We ran r2SCAN+rVV10 on WMoTe4 (P-6m2) and found that its root-mean-square displacement of W along one axis at 298 K is 0.076 Å, its root-mean-square displacement of Mo along one axis at 298 K is 0.075 Å and its root-mean-square displacement of Te along one axis at 298 K is 0.080 Å.

We ran DFT (r2SCAN) on LaAlIrO6 (P-31c) and found that its root-mean-square displacement of La along one axis at 298 K is 0.085 Å, its root-mean-square displacement of Al along one axis at 298 K is 0.072 Å, its root-mean-square displacement of Ir along one axis at 298 K is 0.062 Å and its root-mean-square displacement of O along one axis at 298 K is 0.087 Å.

We ran r2SCAN+rVV10 on Ga2S3 (I4_1md) and found that its root-mean-square displacement of Ga along one axis at 298 K is 0.109 Å and its root-mean-square displacement of S along one axis at 298 K is 0.123 Å.

We ran r2SCAN+U on CaMnO3 (R-3) and found that its root-mean-square displacement of Ca along one axis at 298 K is 0.084 Å, its root-mean-square displacement of Mn along one axis at 298 K is 0.061 Å and its root-mean-square displacement of O along one axis at 298 K is 0.083 Å.

When Ti2CN (P4/mmm) is calculated with DFT (r2SCAN), the root-mean-square displacement of Ti along one axis at 298 K is 0.055 Å, the root-mean-square displacement of C along one axis at 298 K is 0.057 Å and the root-mean-square displacement of N along one axis at 298 K is 0.058 Å.

We ran r2SCAN+rVV10 on Sc(IO3)3 (R-3) and found that its root-mean-square displacement of Sc along one axis at 298 K is 0.095 Å, its root-mean-square displacement of I along one axis at 298 K is 0.101 Å and its root-mean-square displacement of O along one axis at 298 K is 0.123 Å.

We ran r2SCAN+rVV10 on montroydite (HgO) and found that its root-mean-square displacement of Hg along one axis at 298 K is 0.124 Å and its root-mean-square displacement of O along one axis at 298 K is 0.143 Å.

We ran r2SCAN+U on NiTa2Te2O10 (P-1) and found that its root-mean-square displacement of Ni along one axis at 298 K is 0.076 Å, its root-mean-square displacement of Ta along one axis at 298 K is 0.064 Å, its root-mean-square displacement of Te along one axis at 298 K is 0.072 Å and its root-mean-square displacement of O along one axis at 298 K is 0.085 Å.

When Ag2MgGeS4 (Pmn21) is calculated with DFT (r2SCAN), the root-mean-square displacement of Ag along one axis at 298 K is 0.176 Å, the root-mean-square displacement of Mg along one axis at 298 K is 0.130 Å, the root-mean-square displacement of Ge along one axis at 298 K is 0.105 Å and the root-mean-square displacement of S along one axis at 298 K is 0.123 Å.

When DyMgSn (I4/mmm) is calculated with DFT (r2SCAN), the root-mean-square displacement of Dy along one axis at 298 K is 0.084 Å, the root-mean-square displacement of Mg along one axis at 298 K is 0.101 Å and the root-mean-square displacement of Sn along one axis at 298 K is 0.083 Å.

We ran r2SCAN+rVV10 on Ba2GeTe2S2 (P2_1/m) and found that its root-mean-square displacement of Ba along one axis at 298 K is 0.120 Å, its root-mean-square displacement of Ge along one axis at 298 K is 0.107 Å, its root-mean-square displacement of Te along one axis at 298 K is 0.130 Å and its root-mean-square displacement of S along one axis at 298 K is 0.116 Å.

We ran DFT (r2SCAN) on güggenite (Cu2MgO3) and found that its root-mean-square displacement of Cu along one axis at 298 K is 0.076 Å, its root-mean-square displacement of Mg along one axis at 298 K is 0.075 Å and its root-mean-square displacement of O along one axis at 298 K is 0.077 Å.